Simulation summary

Zr2Ni17 (R-3m) by r2SCAN meta-GGA → conventional cell volume (hexagonal axes, 57 atoms) 668.6 Å³, volume per atom 11.73 Å³
hexagonal antiperovskite Ba3BiN by DFT (PBE) → cell volume (Z = 2) 348.8 Å³, volume per atom 34.88 Å³
Pd2CdCu3 (P4/mmm) by r2SCAN+SOC → volume of the unit cell 83.86 Å³, number of atoms in the cell 6
Cd2SnSe4 (P-42m) by r2SCAN+rVV10 → cell volume V (Z = 1) 201.1 Å³